{"formula": "La₆ScIn", "sg": "No. 123", "xc": "DFT (r2SCAN)", "modulus of rigidity (G) [GPa]": 18.7, "Young's modulus [GPa]": 46.9, "Poisson ratio (ν)": 0.25, "mass density [g/cm^3]": 6.10, "bulk modulus −V(∂P/∂V) [GPa]": 31.3, "universal elastic anisotropy (AU)": 0.30}
{"formula": "fluorite-type nickel disilicide", "xc": "DFT (r2SCAN)", "modulus of rigidity (G) [GPa]": 58, "Young's modulus [GPa]": 156}
{"formula": "SrTiIr", "sg": "No. 129", "xc": "DFT (r2SCAN)", "modulus of rigidity (G) [GPa]": 10.8, "Young's modulus [GPa]": 29.0, "Poisson ratio (ν)": 0.34, "mass density [g/cm^3]": 7.02, "bulk modulus −V(∂P/∂V) [GPa]": 15.6, "universal elastic anisotropy (AU)": 13}
{"formula": "NaTiPdAgBi₂", "sg": "No. 24", "xc": "DFT (r2SCAN)", "modulus of rigidity (G) [GPa]": 27, "Young's modulus [GPa]": 72}
{"formula": "SrPd₂GeSi", "sg": "No. 129", "xc": "DFT (r2SCAN)", "modulus of rigidity (G) [GPa]": 36.1, "Young's modulus [GPa]": 96.8, "Poisson ratio (ν)": 0.34, "mass density [g/cm^3]": 6.97, "bulk modulus −V(∂P/∂V) [GPa]": 100, "universal elastic anisotropy (AU)": 0.64}
{"formula": "Mg₅CdS₆", "sg": "No. 157", "xc": "DFT (r2SCAN)", "modulus of rigidity (G) [GPa]": 20, "Young's modulus [GPa]": 55}
{"formula": "Sc4PSe3", "sg": "Cmmm", "xc": "DFT (r2SCAN)", "modulus of rigidity (G) [GPa]": 54.8, "Young's modulus [GPa]": 136, "Poisson ratio (ν)": 0.24, "mass density [g/cm^3]": 4.64, "bulk modulus −V(∂P/∂V) [GPa]": 88.7, "universal elastic anisotropy (AU)": 0.62}
{"formula": "Ba₂GaMoO₆", "sg": "No. 139", "xc": "r2SCAN+U", "modulus of rigidity (G) [GPa]": 85.4, "Young's modulus [GPa]": 218, "Poisson ratio (ν)": 0.28, "mass density [g/cm^3]": 6.87, "bulk modulus −V(∂P/∂V) [GPa]": 163, "universal elastic anisotropy (AU)": 0.30}